DFT results

[HSE06 with spin–orbit coupling] Ga1 Mg1 O4 Rh1 (Imma), holes: Seebeck coefficient at 900 K (doping 1e+18 per cm³) = 721 μV/K, Seebeck coefficient at 900 K (doping 1e+19 per cm³) = 523 μV/K, Seebeck coefficient at 900 K (doping 1e+20 per cm³) = 327 μV/K, Seebeck coefficient at 900 K (doping 1e+21 per cm³) = 150 μV/K
[HSE06] Ge2 Si5 Sn1 (R3m): calculated band gap = 0.6 eV
[r2SCAN+rVV10] Pd(NO3)2 (P21/c), (001) surface, ending in O over O: tensile surface stress averaged over directions = 0.2 N/m
[r2SCAN] Al2 Bi2 O7 Sr1 (R32): elastic constant (C11) = 113 GPa, elastic constant (C12) = 66.6 GPa, elastic constant (C13) = 25.8 GPa, elastic constant (C33) = 98.4 GPa, elastic constant (C44) = 18.6 GPa, elastic constant (C14) = 3.1 GPa